Calculated properties

Task: estimate the r2SCAN+U result for Cd2Mn3O8 (C2/m) (for T = 600 K).
Answer: force from third-order IFCs as % of that from second-order IFCs at classical thermal displacements 20, 100 × τ_4ph⁻¹/τ_total⁻¹ for heat-carrying modes 10 and off-diagonal contribution to lattice thermal conductivity in percent 9

Task: estimate the r2SCAN result for EuIr2P2 (P3_221) (for T = 300 K).
Answer: force from third-order IFCs as % of that from second-order IFCs at classical thermal displacements 16, 100 × τ_4ph⁻¹/τ_total⁻¹ for heat-carrying modes 4 and off-diagonal contribution to lattice thermal conductivity in percent 2

Task: estimate the r2SCAN result for Si2BP (I-42d) (for T = 300 K).
Answer: force from third-order IFCs as % of that from second-order IFCs at classical thermal displacements 13, 100 × τ_4ph⁻¹/τ_total⁻¹ for heat-carrying modes 4 and off-diagonal contribution to lattice thermal conductivity in percent 0.00

Q: What does r2SCAN give for Hf7ZrO16 (P1) (for T = 300 K)?
A: The force from third-order IFCs as % of that from second-order IFCs at classical thermal displacements is 12, the 100 × τ_4ph⁻¹/τ_total⁻¹ for heat-carrying modes is 3 and the off-diagonal contribution to lattice thermal conductivity in percent is 7.

Q: What does r2SCAN+rVV10 give for Cd2P2Se6 (R-3) (at 300 K)?
A: The force from third-order IFCs as % of that from second-order IFCs at classical thermal displacements is 17, the 100 × τ_4ph⁻¹/τ_total⁻¹ for heat-carrying modes is 14 and the off-diagonal contribution to lattice thermal conductivity in percent is 9.

Task: estimate the r2SCAN result for Gd3BiO7 (P-1) (for T = 600 K).
Answer: force from third-order IFCs as % of that from second-order IFCs at classical thermal displacements 21, 100 × τ_4ph⁻¹/τ_total⁻¹ for heat-carrying modes 18 and off-diagonal contribution to lattice thermal conductivity in percent 34

Task: estimate the r2SCAN result for La2Ta2O7F2 (C2/m) (for T = 300 K).
Answer: force from third-order IFCs as % of that from second-order IFCs at classical thermal displacements 14, 100 × τ_4ph⁻¹/τ_total⁻¹ for heat-carrying modes 6 and off-diagonal contribution to lattice thermal conductivity in percent 8

Q: What does r2SCAN give for half-Heusler ScNiBi (F-43m) (at 300 K)?
A: The force from third-order IFCs as % of that from second-order IFCs at classical thermal displacements is 15, the 100 × τ_4ph⁻¹/τ_total⁻¹ for heat-carrying modes is 6 and the off-diagonal contribution to lattice thermal conductivity in percent is 0.00.

Task: estimate the r2SCAN result for Ir5Sn7 (I4mm) (for T = 300 K).
Answer: force from third-order IFCs as % of that from second-order IFCs at classical thermal displacements 17, 100 × τ_4ph⁻¹/τ_total⁻¹ for heat-carrying modes 5 and off-diagonal contribution to lattice thermal conductivity in percent 9

Task: estimate the r2SCAN result for Cu3AsS4 (I-42m) (at 300 K).
Answer: force from third-order IFCs as % of that from second-order IFCs at classical thermal displacements 24, 100 × τ_4ph⁻¹/τ_total⁻¹ for heat-carrying modes 13 and off-diagonal contribution to lattice thermal conductivity in percent 4

Task: estimate the r2SCAN+rVV10 result for K2GeSe3 (P-1) (at 300 K).
Answer: force from third-order IFCs as % of that from second-order IFCs at classical thermal displacements 22, 100 × τ_4ph⁻¹/τ_total⁻¹ for heat-carrying modes 14 and off-diagonal contribution to lattice thermal conductivity in percent 21

Q: What does r2SCAN give for LaCr4Se8 (R-3m) (at 300 K)?
A: The force from third-order IFCs as % of that from second-order IFCs at classical thermal displacements is 19, the 100 × τ_4ph⁻¹/τ_total⁻¹ for heat-carrying modes is 6 and the off-diagonal contribution to lattice thermal conductivity in percent is 4.